DFT results

formula  symmetry  functional  result
tetragonal Ba1 O4 Pd1 Sr1  #107  r2SCAN  occupation n_5p per Ba atom 5.9; barycentre of the filled part of the Ba 5p band referenced to the Fermi energy -10.74 eV; occupation n_4d per Pd atom 7.9; barycentre of the filled part of the Pd 4d band referenced to the Fermi energy -3.69 eV; occupation n_2p per O atom 5.1; barycentre of the filled part of the O 2p band referenced to the Fermi energy -1.95 eV
orthorhombic N2 Pd1 Zr4  #63  r2SCAN  occupation n_4d per Zr atom 2.7; barycentre of the filled part of the Zr 4d band referenced to the Fermi energy -2.52 eV; occupation n_4d per Pd atom 9.1; barycentre of the filled part of the Pd 4d band referenced to the Fermi energy -3.95 eV; occupation n_2p per N atom 4.1; barycentre of the filled part of the N 2p band referenced to the Fermi energy -4.78 eV
monoclinic C$_{18}$H$_{14}$FNO$_{4}$  #4  r2SCAN+rVV10  occupation n_2p per N atom 3.4; DOS-weighted average of E − E$_{VBM}$ over occupied N 2p states -6.51 eV; occupation n_2p per F atom 5.3; DOS-weighted average of E − E$_{VBM}$ over occupied F 2p states -6.31 eV
tetragonal As3 Ga1 In2  #119  r2SCAN+rVV10  occupation n_5s per In atom 1.0; DOS-weighted average of E − E$_{VBM}$ over occupied In 5s states -5.97 eV; occupation n_5p per In atom 1.7; occupation n_4s per Ga atom 1.1; DOS-weighted average of E − E$_{VBM}$ over occupied Ga 4s states -6.94 eV; occupation n_4p per Ga atom 1.8
orthorhombic O1 Sn1  #57  r2SCAN+rVV10  occupation n_5s per Sn atom 1.5; DOS-weighted average of E − E$_{VBM}$ over occupied Sn 5s states -4.59 eV; occupation n_5p per Sn atom 1.3; DOS-weighted average of E − E$_{VBM}$ over occupied Sn 5p states -3.27 eV; occupation n_2p per O atom 5.0; DOS-weighted average of E − E$_{VBM}$ over occupied O 2p states -3.94 eV
triclinic Fe1 O9 P3 Tl1  #1  r2SCAN+U  occupation n_6s per Tl atom 2.0; DOS-weighted average of E − E$_{VBM}$ over occupied Tl 6s states -3.90 eV; occupation n_6p per Tl atom 0.4; DOS-weighted average of E − E$_{VBM}$ over occupied Tl 6p states -5.61 eV; occupation n_3d per Fe atom 6.1; DOS-weighted average of E − E$_{VBM}$ over occupied Fe 3d states -3.25 eV
cubic Fe1 In1 Ta6  #200  r2SCAN  occupation n_5p per In atom 2.5; barycentre of the filled part of the In 5p band referenced to the Fermi energy -3.36 eV
rhombohedral B1 Ba2 Ge1 Pd6  #166  r2SCAN  occupation n_4p per Ge atom 3.2; barycentre of the filled part of the Ge 4p band referenced to the Fermi energy -3.02 eV; occupation n_2p per B atom 2.5; barycentre of the filled part of the B 2p band referenced to the Fermi energy -3.98 eV